Calculated properties

Q: What does G0W0@r2SCAN give for LuBi3O6 in R-3?
A: The G₀W₀ valence-band complexity factor is 2.6, the mh* (G0W0, lightest direction) is 4.51 m_0, the G₀W₀ quasiparticle hole mass in the direction of largest mass is 10.96 m_0, the assured hole complexity factor (G0W0) is 2.0 and the assured hole DOS mass mdh from single-shot GW is 6.84 m_0.